Calculated properties

According to r2SCAN+rVV10, Fr$_3$TcO$_4$ [Pmn2$_1$, No. 31] has a total magnetic moment of 0.00 μB/formula unit.

According to r²SCAN, V$_6$O$_2$N [P$\bar{3}$1m, No. 162] has a total magnetic moment of 0.00 μB/formula unit.